Computed values

Crystal	Space group	Method	Remark	Result
Sc6Si2C	Fm-3m	PET-MAD-S 1.6 (machine-learned potential)	-	volume of the unit cell (36 atoms) 664.1 Å³
HfZrSi2O8	P2	r2SCAN	-	volume of the unit cell 119.4 Å³; number of atoms in the cell 12
ScF3	Pm-3m	r2SCAN+rVV10	-	volume of the unit cell (4 atoms) 65.04 Å³
RuYF6	R-3, #148	r2SCAN	-	volume of the unit cell (hexagonal axes) 367.9 Å³; number of atoms in the cell 24
CuZr	Pm-3m, #221	PET-OMat-S (machine-learned potential)	-	volume of the unit cell 34.80 Å³; number of atoms in the cell 2
NbOCl3	P4_2/mnm, #136	PET-OMAD-S+D3(BJ) (machine-learned potential)	-	volume of the unit cell (20 atoms) 429.2 Å³
Cr3V3Ge2	R32, #155	MS-B86bl	-	volume of the unit cell (hexagonal axes) 298.1 Å³; number of formula units Z 3
Cu3Pt	Pm-3m, #221	rVV10	-	volume of the unit cell (4 atoms) 53.16 Å³
Cs3Fr2HBr4	Cm, #8	PET-MAD-S 1.6 (machine-learned potential)	-	volume of the unit cell (Z = 2) 943.7 Å³
ordered HgS0.5Se0.5	P-4m2, #115	PET-OMAD-S+D3(BJ) (machine-learned potential)	-	volume of the unit cell 104.7 Å³; number of atoms in the cell 4
NiGaGe	F-43m	r2SCAN	-	volume of the unit cell (Z = 4) 177.8 Å³; volume per atom 14.82 Å³
MgO	F-43m, #216	r2SCAN	-	volume of the unit cell (8 atoms) 95.09 Å³
Al3In2NSb4	R3m, #160	r2SCAN	-	volume of the unit cell (hexagonal axes) 829.7 Å³; number of formula units Z 3
CSi3	P-4m2	LDA	-	volume of the unit cell 57.08 Å³; number of atoms in the cell 4
CoCs2SeSF	P3m1, #156	HSE06	-	volume of the unit cell (6 atoms) 139.6 Å³
ordered MgCl1.5Br0.5	P3m1, #156	r2SCAN+D3(BJ)	-	volume of the unit cell 137.8 Å³; number of atoms in the cell 6; volume per atom 22.97 Å³
Mn5Sn	Cmmm	PBEsol	-	volume of the unit cell (Z = 2) 147.0 Å³
Ga4NiRu2Y	R-3m, #166	r2SCAN	-	volume of the unit cell (hexagonal axes) 380.3 Å³; number of formula units Z 3
SnTi2AsTe2	P-4m2, #115	LDA	-	volume of the unit cell (Z = 1) 120.5 Å³; volume per atom 20.08 Å³
Mn2O(CN2)	P-6m2	r2SCAN	-	volume of the unit cell 65.46 Å³; number of formula units Z 1; volume per atom 10.91 Å³
AlGaSc4As6	P3m1, #156	r2SCAN	-	volume of the unit cell 317.5 Å³; number of formula units Z 1; volume per atom 26.46 Å³
Ga3Co2	P-3m1, #164	r2SCAN	-	volume of the unit cell (5 atoms) 67.35 Å³
ordered Ba1.5Sr0.5Pt	P-3m1, #164	r2SCAN	-	volume of the unit cell (12 atoms) 532.7 Å³
MgHg3S4	R3m	MACE-MPA-0 (machine-learned potential)	-	volume of the unit cell (hexagonal axes) 627.3 Å³; number of formula units Z 3
PoAlGaS4	I-4, #82	PBEsol	-	volume of the unit cell 326.7 Å³; number of atoms in the cell 14; volume per atom 23.34 Å³
Cd2TlRbK2Si2S8	P222, #16	r2SCAN	-	volume of the unit cell (16 atoms) 397.9 Å³
Ni	Fm-3m, #225	ADP (force field)	-	volume of the unit cell 43.61 Å³; number of atoms in the cell 4
Sc2AsS	R-3m, #166	TM	-	volume of the unit cell (hexagonal axes) 226.4 Å³; number of atoms in the cell 12
In6PAs5	P-4m2, #115	r2SCAN	-	volume of the unit cell 336.2 Å³; number of formula units Z 1
SnVHf	I4/mmm, #139	SevenNet-0 (machine-learned potential)	doubtful: it relaxed to a cell whose proportions differ from the given one's by over 8%	volume of the unit cell (Z = 4) 244.7 Å³; volume per atom 20.39 Å³
AlScPAs	Cc, #9	HSE06	-	volume of the unit cell 389.5 Å³; number of formula units Z 4; volume per atom 24.35 Å³
SrCaO2	P63/mmc	r2SCAN	-	volume of the unit cell (8 atoms) 122.1 Å³